Within r2SCAN+rVV10, Fd-3m TiW(100) [bcc (100)] on I4/mmm Sr2ZnN2(001) (remark: this method failed a lab check: work of separation) is found to have an ideal work of separation (W_sep) of 2.02 J/m^2.